Q: What does r²SCAN give for Al₂Mg₂LiPTe₄ (C2, #5)?
A: The unit cell volume is 1159 Å³ and the number of atoms in the cell is 40.

Q: What does PBEsol give for elemental silver (Fm3̄m, #225)?
A: The unit-cell volume is 66.63 Å³ and the number of atoms in the cell is 4.